Simulation summary

Calculations on I₂O₅ (iodine(V) oxide) (Cc) with r2SCAN+D4 yield a net magnetic moment of 0.00 μB per atom.
Calculations on NaMn₂O₄H (P1̄) with r2SCAN+U+rVV10 yield a net magnetic moment of 0.00 μB per atom.